Simulation summary

According to DFT-r2SCAN, FeCoAs6 in C2/m has a magnetic moment per atom of 0.00 μ_B/atom.
At the r2SCAN+rVV10 level, CsPaH<sub>2</sub>Br<sub>8</sub> in P-1, no. 2 shows a conduction-band density-of-states effective mass of 28 m0, an electron effective density of states (Nc) at room temperature of 3.7e+21 cm⁻³, a gap to the next-higher conduction band of 0.22 eV, a hole eff. mass of 4.2 m0, a density of states effective mass of holes of 6.9 m0 and a valence-band effective DOS at room temperature of 4.5e+20 cm⁻³.
At the DFT-r2SCAN level, SrMg<sub>2</sub>H<sub>6</sub> in P-31m, no. 162 (-2.25% (11-20) biaxial strain) shows a lowest Γ-point phonon frequency excluding acoustic modes (imaginary reported as negative) of 77.78 1/cm.
At the DFT-r2SCAN level, SrVO<sub>3</sub>Cl in Pnma, no. 62 (for T = 600 K) shows a median v<sub>g</sub> of heat-carrying phonons along the κ<sub>max</sub> direction of 3.4 km s⁻¹ and a median phonon lifetime (heat-carrying modes, κ<sub>max</sub> direction) of 0.28 ps.
At the r2SCAN + SOC level, electrons in the conduction band of BaCaSiS<sub>4</sub> in P2<sub>1</sub>/m, no. 11 shows a S at carrier concentration 1e+18 cm⁻³ and T = 300 K of -473 μV/K, a S at carrier concentration 1e+19 cm⁻³ and T = 300 K of -278 μV/K, a S at carrier concentration 1e+20 cm⁻³ and T = 300 K of -109 μV/K and a S at carrier concentration 1e+21 cm⁻³ and T = 300 K of -29 μV/K.
At the HSE06 + SOC level, holes in AuInSe2 in I-42m shows a (S²σ/τ)_max at room temperature of 11 ×10¹⁰ W/(m K² s), a (S²σ/τ)_max at T = 600 K of 28 ×10¹⁰ W/(m K² s) and a (S²σ/τ)_max at T = 900 K of 37 ×10¹⁰ W/(m K² s).
At the vdW-DF3-opt2 level, brownmillerite dicalcium ferrite (remark: in its own antiferromagnetic order) shows a magnetic moment per atom of 0.00 μ_B/atom.
According to r2SCAN shifted to the HSE06 gap, Lu<sub>6</sub>WO<sub>12</sub> in R-3, no. 148 has an optical absorption edge at 1 μm⁻¹ (direct transitions only) of 4.43 eV, a computed energy difference ΔE (absorption onset minus band gap) of 0.09 eV, an optical absorption edge at 10 μm⁻¹ (direct transitions only) of 4.86 eV, an absorption coefficient at 589 nm from direct transitions of 0.00 per μm and a limiting efficiency of a 0.5-micrometre-thick solar cell based on the direct absorption spectrum of 0.0 %.
At the DFT-r2SCAN level, LaAlV<sub>2</sub>O<sub>8</sub> in P-3m1, no. 164 shows a bulk elastic modulus of 117 GPa.
According to DFT-r2SCAN, Ca<sub>3</sub>Cd<sub>2</sub>As<sub>2</sub>S<sub>2</sub> in R-3m, no. 166 has a r2SCAN-calculated ε<sub>inf</sub> of 7.29.
According to r2SCAN + SOC, CuTi<sub>4</sub>Se<sub>8</sub> in F-43m, no. 216 has a μ<sub>orb</sub> of Ti (spins ∥ a) of -0.003 Bohr magnetons.
At the DFT-HSE06 level, electrons in the conduction band of Ba<sub>2</sub>DyBiO<sub>6</sub> in Fm-3m, no. 225 shows a S at carrier concentration 1e+18 cm⁻³ and T = 600 K of -563 μV/K, a S at carrier concentration 1e+19 cm⁻³ and T = 600 K of -369 μV/K, a S at carrier concentration 1e+20 cm⁻³ and T = 600 K of -196 μV/K and a S at carrier concentration 1e+21 cm⁻³ and T = 600 K of -66 μV/K.
According to DFT-r2SCAN, V5CAs3 in P63/mcm has a plasma energy of 2.11 eV, a Fermi-surface rms average of v<sub>F</sub> of 1.96 ×10⁵ m/s, an interconnect figure of merit ρλ of 23.7 ×10⁻¹⁶ Ω m², a minimum plasma frequency of 1.84 eV, a highest plasma frequency ω<sub>p</sub> in any direction of 2.57 eV and a product of resistivity and electron mean free path along the most favourable axis of 17.7 ×10⁻¹⁶ Ω m².
At the r2SCAN+rVV10 level, C<sub>20</sub>H<sub>30</sub>N<sub>4</sub>O<sub>10</sub> in P-1, no. 2 shows an energy above hull (E<sub>hull</sub>) of 131 meV per atom, an atomization energy per atom of 4.70 eV/atom and a ρ<sub>calc</sub> of 1.50 g/cm3.
According to DFT-PBEsol, Sr2AuN in R-3m has a bulk elastic modulus of 49 GPa.
At the DFT-r2SCAN level, Ba<sub>3</sub>Au<sub>4</sub>Ge<sub>4</sub> in Immm, no. 71 shows an enthalpy of formation of -0.64 eV/atom.
According to r2SCAN+D3(BJ), HgGaBr<sub>4</sub> in P-1, no. 2 (in the HgGaCl<sub>4</sub> lattice) has a lowest Γ-point phonon frequency excluding acoustic modes (imaginary reported as negative) of 25.77 1/cm.
At the r2SCAN + SOC level, CaBi<sub>2</sub> in Cmcm, no. 63 (remark: The undoped crystal's own electrons and holes change the coefficient by 10 μV/K or more up to 10²¹ per cm³ at 300 K, up to 10²¹ at 600 K and up to 10²¹ at 900 K, and the second set's often at heavier doping and lower temperature too. Those values, of which some even have their sign reversed, hang on the overlap, and on giving electrons and holes the same relaxation time. r2SCAN can close a real gap) shows a 300 K thermoelectric power (TEP) without doping of -20 μV/K, a 600 K thermoelectric power (TEP) without doping of -32 μV/K and a 900 K thermoelectric power (TEP) without doping of -36 μV/K.
According to DFT-r2SCAN, BaGdSi<sub>4</sub>N<sub>7</sub> in P6<sub>3</sub>mc, no. 186 has an in-plane (ab) electron effective mass of 0.46 m0 and an electron effective mass along c of 0.69 m0.
At the DFT-r2SCAN level, Ba<sub>2</sub>GaO<sub>3</sub> in C2/m, no. 12 shows a ρ<sub>calc</sub> of 5.42 g/cm3, a ΔE vs. competing phases of 137 meV per atom and an atomization energy per atom of 4.98 eV/atom.
According to r2SCAN+rVV10, BaCaHgCl<sub>6</sub> in P-31c, no. 163 has a principal component of the electric field gradient at the barium site of -0.28 ×10²¹ V/m², an EFG asymmetry parameter η at the Ba site of 0.00, an absolute value of eQV_zz/h at the barium nucleus of 1.61 MHz, a highest-frequency Ba NQR line of 0.804 MHz, a principal component of the electric field gradient at the calcium site of 0.116 ×10²¹ V/m² and an EFG asymmetry parameter η at the Ca site of 0.00.
At the r2SCAN with HSE06 band edges level, a zirconium substitutional on yttrium in spinel Y<sub>2</sub>MgS<sub>4</sub> (remark: further charges may be stable) shows an ε(0/+) − E<sub>v</sub> of 2.21 eV and an E<sub>c</sub> − ε(0/+) of 0.57 eV.
At the DFT-r2SCAN level, PuZr<sub>2</sub>F<sub>11</sub> in Ibam, no. 72 shows an enthalpy of formation of -4.06 eV/atom.
At the DFT-r2SCAN level, Ca3Lu4O9 in R3 shows an enthalpy of formation of -3.52 eV/atom.